DFT results

Task: estimate the PBEsol result for orthorhombic CdTiO₃ (Pnma).
Answer: unit cell volume 218.8 Å³ and number of formula units Z 4